DFT results

We ran PBEsol on Mn2ZnS3 (space group C2/c) (remark: not the ground state) and found that its net magnetic moment is 8.79 μB/formula unit. When Na3Au2Pb (space group Fmm2) is calculated with r2SCAN, the net magnetic moment is 0.00 μB/formula unit.